DFT results

We ran MACE-MPA-0 (machine-learned potential) on Y<sub>2</sub>N in R-3m, no. 166 and found that its conventional cell volume (hexagonal axes, Z = 3) is 188.1 Å³ and its volume per atom is 20.89 Å³.
When SrPtAu<sub>4</sub> in P-6m2, no. 187 is calculated with DFT-r2SCAN, the conventional cell volume is 126.2 Å³, the number of formula units Z is 1 and the volume per atom is 21.04 Å³.
We ran DFT-r2SCAN on Mg3N2 in P63/mmc and found that its conventional cell volume is 125.1 Å³ and its number of formula units Z is 2.
When Pt<sub>4</sub>Co<sub>4</sub>Si<sub>3</sub>Ge in Pm, no. 6 is calculated with DFT-PBEsol, the conventional cell volume (12 atoms) is 150.9 Å³.
We ran DFT-PBE on Ta<sub>3</sub>Ga<sub>2</sub> in P4/mbm, no. 127 and found that its conventional cell volume (Z = 2) is 167.5 Å³.
We ran r2SCAN+rVV10 on Cs<sub>10</sub>ICl<sub>9</sub> in P4/mmm, no. 123 and found that its conventional cell volume is 705.2 Å³, its number of formula units Z is 1 and its volume per atom is 35.26 Å³.
We ran DFT-PBE on rhombohedral CaUO<sub>4</sub> and found that its conventional cell volume (hexagonal axes) is 234.0 Å³ and its number of atoms in the cell is 18.
We ran DFT-r2SCAN on SnBO<sub>3</sub> in R-3, no. 148 and found that its conventional cell volume (hexagonal axes) is 355.8 Å³, its number of atoms in the cell is 30 and its volume per atom is 11.86 Å³.
We ran PET-OMat-S (machine-learned potential) on B3 AgBr and found that its conventional cell volume (Z = 4) is 251.4 Å³ and its volume per atom is 31.42 Å³.
We ran DFT (LDA) on rock-salt ScN and found that its conventional cell volume (Z = 4) is 86.84 Å³ and its volume per atom is 10.86 Å³.
When TaN in P6<sub>3</sub>/mmc, no. 194 is calculated with PET-MAD-S 1.6 (machine-learned potential), the conventional cell volume (4 atoms) is 42.48 Å³.
When ordered Mg<sub>0.75</sub>Hg<sub>0.25</sub> in I4/mmm, no. 139 is calculated with DFT-r2SCAN, the conventional cell volume is 168.2 Å³, the number of atoms in the cell is 8 and the volume per atom is 21.02 Å³.
When GaAlBSb<sub>3</sub> in Imm2, no. 44 is calculated with MACE-MPA-0 (machine-learned potential), the conventional cell volume (12 atoms) is 307.6 Å³.
We ran DFT (LDA) on AsGa<sub>2</sub>AlP<sub>4</sub> in P-4m2, no. 115 and found that its conventional cell volume is 166.7 Å³ and its number of formula units Z is 1.
We ran PET-OMAD-S (machine-learned potential) on LuScNb<sub>2</sub>Si<sub>2</sub> in Pmma, no. 51 and found that its conventional cell volume is 224.5 Å³, its number of atoms in the cell is 12 and its volume per atom is 18.70 Å³.
We ran DFT-PBE on B3 MgSe and found that its conventional cell volume (Z = 4) is 215.1 Å³ and its volume per atom is 26.89 Å³.
When V<sub>2</sub>Pd<sub>3</sub> in I4/mmm, no. 139 is calculated with DFT-r2SCAN, the conventional cell volume is 140.7 Å³ and the number of atoms in the cell is 10.
When tetragonal YNbO<sub>4</sub> in I4<sub>1</sub>/a, no. 88 is calculated with DFT-HSE06, the conventional cell volume (24 atoms) is 294.9 Å³.
We ran DFT-HSE06 on CuIn<sub>3</sub>Sb<sub>2</sub>Te<sub>2</sub> in P-4m2, no. 115 and found that its conventional cell volume (Z = 1) is 262.6 Å³.
We ran r2SCAN+rVV10 on MoGa<sub>6</sub>Al<sub>7</sub>Sb<sub>6</sub>As<sub>7</sub>S in R3, no. 146 and found that its conventional cell volume (hexagonal axes, 84 atoms) is 2123 Å³.
When TaW in Cmmm, no. 65 is calculated with PET-MAD-S 1.6 (machine-learned potential), the conventional cell volume (Z = 2) is 67.45 Å³.
When Cd5Zn2Se3Te4 in Imm2 is calculated with PET-MAD-S 1.6 (machine-learned potential), the conventional cell volume (28 atoms) is 692.0 Å³ and the volume per atom is 24.71 Å³.
When CaLaRh2 in P4/mmm is calculated with DFT (LDA), the conventional cell volume (Z = 1) is 80.84 Å³ and the volume per atom is 20.21 Å³.
We ran r2SCAN+rVV10 on Ga4SiGe3Te4 in Cm and found that its conventional cell volume is 657.2 Å³ and its number of atoms in the cell is 24.